[r2SCAN+rVV10] Ti2SiO2 in I-4m2: conventional cell volume (Z = 2) = 156.7 Å³
[r2SCAN] NaCl-type ThSb: unit cell volume = 259.1 Å³, number of formula units Z = 4, volume per atom = 32.39 Å³